Simulation summary

Sr4SeS3 (P4/mmm, #123); r2SCAN+rVV10; unit cell volume 224.2 Å³; number of formula units Z 1; volume per atom 28.03 Å³
Nb6VPt (Pm-3, #200); DFT (r2SCAN); unit cell volume 138.0 Å³; number of formula units Z 1
Ti3Al (P63/mmc, #194); SCAN+rVV10; cell volume (Z = 2) 131.0 Å³; volume per atom 16.37 Å³
VSb2 (I4/mcm, #140); SG4; conventional cell volume 232.5 Å³; number of formula units Z 4
KAg2IBr8 (P-1, #2); r2SCAN+rVV10; cell volume 382.1 Å³; number of atoms in the cell 12
AuF2 (Immm, #71); r2SCAN+rVV10; cell volume 92.70 Å³; number of formula units Z 2; volume per atom 15.45 Å³
Pb3Sn2Se5 (C2/m); DFT (PBEsol); unit-cell volume 549.6 Å³; number of formula units Z 2
argyrodite-type Ag7AsS6; r2SCAN+D4; unit-cell volume (56 atoms) 1136 Å³; volume per atom 20.29 Å³